## rhombohedral Cu$_{3}$FeCmTi$_{3}$O$_{12}$ (space group #148)
r²SCAN+U results
total magnetic moment: 9 μB per formula unit
saturation magnetisation μ_0M_s: 0.51 T

## tetragonal FrCmTe$_{4}$ (space group #125)
r²SCAN+rVV10 results
total magnetic moment: 0.00 μB per formula unit